DFT results

r2SCAN+D4 predicts that AsCl9 (space group P-1) has a density of 2.22 g/cm³ and an energy above competing phases of 27 meV/atom.
PBE gives scandium rhenium oxide (Sc5Re2O12) (space group C2/m) a density of 5.92 g/cm³, an energy above competing phases of 54 meV/atom and a cohesive energy of 6.69 eV/atom.
r²SCAN gives LaPaO4 (space group R-3m) a density of 8.48 g/cm³, an energy above competing phases of -139 meV/atom and a cohesive energy of 7.60 eV/atom.
r2SCAN+rVV10 predicts that RbLiSiP2 (space group Cccm) has a density of 2.67 g/cm³ and a cohesive energy of 3.54 eV/atom.
r²SCAN predicts that PtTiO4 (space group Cmmm) has a density of 7.96 g/cm³, an energy above competing phases of 14 meV/atom and a cohesive energy of 5.58 eV/atom.
r²SCAN gives CsRb2K2Br5 (space group Immm) a density of 3.17 g/cm³, an energy above competing phases of 11 meV/atom and a cohesive energy of 3.04 eV/atom.
r²SCAN gives the Ir-Pb compound Ir3Pb7 (space group Im-3m) a density of 14.07 g/cm³, a cohesive energy of 4.03 eV/atom and a states at Fermi level of 0.475 per eV per atom.
r²SCAN predicts that ordered CuPSe0.5S0.5 (space group Cc) has a density of 4.56 g/cm³, an energy above competing phases of 25 meV/atom and a cohesive energy of 3.56 eV/atom.
r²SCAN predicts that Li3BiZn2O6 (space group C2/m) has a density of 6.29 g/cm³, an energy above competing phases of 18 meV/atom and a cohesive energy of 3.89 eV/atom.
r²SCAN gives the Gd-Rh-Zn compound GdRh2Zn (space group Fm-3m) a density of 10.67 g/cm³, a cohesive energy of 4.69 eV/atom and a states at Fermi level of 0.48 per eV per atom.
r2SCAN+rVV10 gives Ta4BC3 (space group Cmcm) a density of 14.38 g/cm³, an energy above competing phases of 10 meV/atom, a cohesive energy of 8.60 eV/atom and a states at Fermi level of 0.26 per eV per atom.
BEEF-vdW gives the Zr-Cu-Al compound ZrCu4Al8 (space group I4/mmm) a density of 4.80 g/cm³ and a states at Fermi level of 0.35 per eV per atom.
r2SCAN+rVV10 gives magnesium beryllium fluoride (MgBeF4) (space group I-4) a density of 1.72 g/cm³, an energy above competing phases of 144 meV/atom and a cohesive energy of 5.10 eV/atom.
r²SCAN predicts that the Hf-Ni compound Hf2Ni (space group Pnma) has a density of 12.67 g/cm³, an energy above competing phases of 26 meV/atom, a cohesive energy of 6.10 eV/atom and a states at Fermi level of 0.50 per eV per atom.
r²SCAN gives LiMgHg (space group I4mm) a density of 6.81 g/cm³, an energy above competing phases of 35 meV/atom, a cohesive energy of 1.53 eV/atom and a states at Fermi level of 0.28 per eV per atom.
r²SCAN gives strontium palladium germanide (SrPd2Ge2) (space group I4/mmm) a density of 7.44 g/cm³, an energy above competing phases of -35 meV/atom, a cohesive energy of 4.28 eV/atom and a states at Fermi level of 0.53 per eV per atom.